InNbI3 (space group P-1) by r²SCAN+rVV10 => cell volume V 660.6 Å³, number of atoms in the cell 20
Eu3InO6 (space group Cmc21, No. 36) by r2SCAN => cell volume (40 atoms) 585.6 Å³
NiReF6 (space group I4/m, No. 87) by PBE+U => cell volume 242.6 Å³, number of formula units Z 2
Fe4As3PSe4 (space group P1) by r2SCAN => unit cell volume 184.5 Å³, number of atoms in the cell 12
L12 trinickel aluminide by OFR2 => unit cell volume 43.51 Å³, number of formula units Z 1, volume per atom 10.88 Å³
TiNi2Sn (space group Fm-3m, No. 225) by LDA => conventional cell volume (Z = 4) 212.7 Å³
AcPtSb (space group P213) by r2SCAN => conventional cell volume (Z = 4) 349.6 Å³
YInSnBr6 (space group P312, No. 149) by r2SCAN => volume of the conventional unit cell (9 atoms) 339.1 Å³, volume per atom 37.67 Å³
La2PdCu (space group Amm2, No. 38) by PBEsol => unit cell volume 194.6 Å³, number of formula units Z 2
La2PdPtGa4Al8 (space group I4/mmm) by PET-OMat-S (machine-learned potential) => cell volume V 618.3 Å³, number of atoms in the cell 32, volume per atom 19.32 Å³
CsEuI3 (space group Pnma) by PBE => conventional cell volume (20 atoms) 1013 Å³
Sr5FeCr2O8 (space group Pmmm) by r²SCAN+U => unit cell volume 233.8 Å³, number of formula units Z 1
Mn2FeGaC (space group C2/m, No. 12) by r2SCAN => volume of the unit cell 121.8 Å³, number of formula units Z 2
Mn2OCl2 (space group Fdd2, No. 43) by r2SCAN => cell volume (40 atoms) 718.0 Å³, volume per atom 17.95 Å³
Sc3AlN (space group Cmmm, No. 65) by HSE06 => conventional cell volume 345.0 Å³, number of atoms in the cell 20
Sc3CoPd2 (space group P4/mmm) by BLYP => unit-cell volume (6 atoms) 107.5 Å³